Simulation summary

monoclinic Zr2Au6Zn (space group C2/m, no. 12) was studied in r2SCAN meta-GGA, where its EFG tensor eigenvalue V_zz for Zr equals -3.52 ×10²¹ V/m², its EFG asymmetry parameter η at the Zr site equals 0.47, its absolute value of eQV_zz/h at the zirconium nucleus equals 15.0 MHz, its highest nuclear quadrupole resonance frequency of zirconium equals 4.32 MHz, its EFG tensor eigenvalue V_zz for Zn equals 1.00 ×10²¹ V/m² and its EFG asymmetry parameter η at the Zn site equals 0.49.
Within r2SCAN meta-GGA, trigonal RbLiPbF6 (space group P-31c, no. 163) is found to have an electron DOS mass m_de of 1.2 m_0, a conduction-band effective DOS at 300 K of 3.5e+19 per cm³, an energy distance from the lowest conduction band to the next of 0.07 eV, an effective mass of a hole (m*_h) of 27 m_0, a m*_DOS,h of 34 m_0 and an effective density of states for holes at T = 300 K of 4.9e+21 per cm³.
hexagonal Mg2Sn3O8 (space group P63mc, no. 186) was studied in r2SCAN meta-GGA, where its average volume per atom equals 12.1 Å³ per atom.
Experiment gives BaTiO3 (Pm-3m) a C44 of 119 GPa (cubic). cubic BaTiO3 (space group Pm-3m) was studied in DFT-LDA, where its stiffness matrix element C33 equals 349 GPa, its stiffness matrix element C44 equals 132 GPa and its stiffness matrix element C66 equals 132 GPa.
A Mo interstitial in triclinic Pr2MoB2O9 (space group P-1, no. 2) was studied in r2SCAN with HSE06 band edges (remark: further charges may be stable), where its zero-phonon transition energy for electron capture by the q = +3 defect equals 2.56 eV, its Franck-Condon shift d_FC for capture of an electron by a center of charge +3 equals 0.57 eV, its average vibrational quantum for electron capture by a centre of charge +3 equals 84 meV, its classical barrier for electron capture by multiphonon emission at a center of charge +3 equals 1.71 eV, its PL peak position for radiative electron capture by the +3 charge state equals 1.98 eV and its emission FWHM at 300 K for electron capture in charge state +3 equals 0.54 eV.
Within r2SCAN meta-GGA, the 6H-SiC(0001)/PtSi interface is found to have an energy per unit interface area of 1.29 J m-2.
trigonal Pt4PdCu7 (space group P-3m1, no. 164) was studied in PBEsol+DMFT, where its largest long-lived d-shell local moment in the paramagnetic state equals 0.012 μB and its maximum equal-time d-shell moment equals 0.615 μB.
orthorhombic ZrSnO4 (space group Cmmm, no. 65) (under 8 GPa) was studied in HSE06 hybrid DFT, where its lowest zone-center optical phonon frequency (negative if imaginary) equals 98.52 1/cm.
ScPdPt2 (space group P4/mmm) was studied in r2SCAN meta-GGA, where its λ_e-ph equals 0.31, its Σλ_ν/λ for the three lowest phonon branches (ν = 1–3) equals 44 %, its T_c equals 0.00 K, its superconducting critical temperature T_c (anisotropic calculation) equals 0.00 K, its phonon-enhanced Sommerfeld coefficient equals 9.4 mJ/(K² mol of formula units) and its D(E_F) including both spins equals 0.76 per eV per atom.
Within r2SCAN+rVV10, triclinic YAsSe4 (space group P-1, no. 2) is found to have a shear modulus G of 12.4 GPa, a Young's modulus (Y) of 31.0 GPa, a Poisson's ratio of 0.25, a ρ_calc of 4.82 g cm⁻³, a bulk modulus (K) of 18.5 GPa and a universal elastic anisotropy index of 2.8.
Within r2SCAN+rVV10, monoclinic NaMg2Al2SbTe4 (space group Cm, no. 8) is found to have a ρ_calc of 3.84 g cm⁻³ and a crystal binding energy relative to isolated atoms of 3.24 eV atom⁻¹.
Within r2SCAN+rVV10, triclinic C12H10Cl2N2Zn (space group P-1, no. 2) is found to have an effective electron mass at 4° to the a direction of 3.0 m_0, a m_e* at 28° from the (010) plane normal of 5.8 m_0 and an electron effective mass m_e* at 6° to [011] of 48 m_0.
monoclinic PtGaAlO5 (space group Cc, no. 9) was studied in r2SCAN meta-GGA, where its ρ_calc equals 7.72 g cm⁻³ and its crystal binding energy relative to isolated atoms equals 5.14 eV atom⁻¹.
Within r2SCAN+U, monoclinic Rb2WF7 (space group C2/c, no. 15) is found to have an average volume per atom of 17.0 Å³ per atom.
tetragonal CrNi2 (space group I4/mmm, no. 139) was studied in r2SCAN+SOC, where its Ni orbital moment for magnetization along the c axis equals 0.022 μB and its Ni orbital moment for magnetization along [1 −1 0] equals 0.018 μB.
Fe3PtP4 (space group Pm) was studied in r2SCAN meta-GGA, where its total spin magnetic moment with spin-orbit coupling equals 0.51 μB per formula unit.
Within r2SCAN meta-GGA, the N-terminated diamond(111)/Tl interface is found to have an energy per unit interface area of 3.26 J m-2.
The (111) surface plane of cubic ZrCu2Zn (space group Fm-3m, no. 225) (Cu-terminated, with Zn beneath) was studied in r2SCAN meta-GGA, where its work function φ equals 3.75 eV.
Within r2SCAN+rVV10 and r2SCAN, tetragonal TmAgTe2 (space group P-421m, no. 113) is found to have a maximum e_33 over all directions of 0.29 C/m², a highest longitudinal piezoelectric charge constant d of 3.9 pC/N, a max. shear d coefficient of 13.2 pC/N, a magnitude of d_h of 0.0 pC/N, an effective g_33 along the optimum direction of 24.6 mV m/N and a largest electromechanical coupling k_t² of 0.6 %.
Within r2SCAN meta-GGA, orthorhombic Y3Zn8 (space group Immm, no. 71) is found to have a single-crystal elastic constant C11 of 81.1 GPa, a single-crystal elastic constant C12 of 57.6 GPa, a single-crystal elastic constant C13 of 71.7 GPa, a single-crystal elastic constant C22 of 144 GPa, a single-crystal elastic constant C23 of 50.1 GPa and a single-crystal elastic constant C33 of 134 GPa.
A neutral Ga vacancy in zinc-blende GaN (space group F-43m) (Ga-rich) was studied in r2SCAN meta-GGA, where its formation energy equals 7.40 eV.
Within HSE06 hybrid DFT, tetragonal Ag4WO5 (space group P4212, no. 90) is found to have a calculated energy gap of 2.45 eV.
Mg3RhBi (space group Pm) was studied in r2SCAN meta-GGA, where its Rh 4d contribution to N(E_F) in states per eV per Rh atom equals 0.39, its Bi 6s contribution to N(E_F) in states per eV per Bi atom equals 0.023 and its Bi 6p contribution to N(E_F) in states per eV per Bi atom equals 0.43.
Within rMS-RPBEl, the (110) surface plane of cubic LiCu2Si (space group Fm-3m, no. 225) (8.0-Å-thick slab) is found to have a density of electronic states g(E) within roughly 0.2 eV on either side of the Fermi level of 0.307 states/eV per atom.
monoclinic SrCuScSe3 (space group P21/m, no. 11) was studied in r2SCAN meta-GGA, where its electron effective mass equals 0.62 m_0.
Electrons in LaAs2P (space group Pm) was studied in r2SCAN+SOC (remark: The undoped crystal's own electrons and holes change the coefficient by 10 μV/K or more up to 10¹⁹ per cm³ at 300 K, up to 10²⁰ at 600 K and up to 10²⁰ at 900 K, and the second set's often at heavier doping and lower temperature too. Those values hang on the overlap, and on giving electrons and holes the same relaxation time. r2SCAN can close a real gap. HSE06 gives these bands no gap), where its thermoelectric power (TEP) at 900 K with doping of 1e+18 per cubic centimetre equals -36 μV K⁻¹, its thermoelectric power (TEP) at 900 K with doping of 1e+19 per cubic centimetre equals -42 μV K⁻¹ and its thermoelectric power (TEP) at 900 K with doping of 1e+20 per cubic centimetre equals -83 μV K⁻¹.
InAlB2SbP3 (space group Pmm2) was studied in r2SCAN+SOC, where its average volume per atom equals 18.6 Å³ per atom.
BeHgS2 (space group P-4m2) was studied in DFT (PBEsol), where its stiffness matrix element C13 equals 65.05 GPa, its stiffness matrix element C33 equals 119.8 GPa, its stiffness matrix element C44 equals 39.61 GPa, its Poisson's ratio (Voigt–Reuss–Hill average) equals 0.322, its longitudinal wave velocity of the polycrystalline aggregate equals 4.443 km/s and its speed of sound (shear waves, polycrystal) equals 2.275 km/s.
Within r2SCAN with HSE06 band edges, a N interstitial in monoclinic Sr5Ge2N6 (space group C2/c, no. 15) (remark: further charges may be stable) is found to have an E_CBM - E(2+/3+) of 2.11 eV, an E_CBM - E(+/2+) of 1.82 eV, an E(0/+) - E_VBM of 1.22 eV and an E_CBM - E(0/+) of 1.29 eV.
antifluorite Li2S was studied in PBE0, where its calculated E_g^dir equals 6.157 eV.
orthorhombic PtAg5 (space group Cmmm, no. 65) was studied in r2SCAN meta-GGA, where its ΔE_f equals -0.02 eV atom⁻¹.
Within derived from Berry phases for the Born charges (r2SCAN+rVV10), monoclinic Na2MnSnS4 (space group C2, no. 5) is found to have a mean Born effective charge Z* of tin of 3.22 e.